DFT results

* intermetallic LaNiAl in P-62m: DFT (r2SCAN) unit cell volume (9 atoms) 180.6 Å³
* In2PbCl2Br2 in C2/m: r²SCAN+rVV10 volume of the conventional unit cell (Z = 2) 459.0 Å³, volume per atom 32.79 Å³